DFT results

[r2SCAN] ZnTiO₃ (zinc metatitanate) [Ima2]: net moment = 0.00 μB/formula unit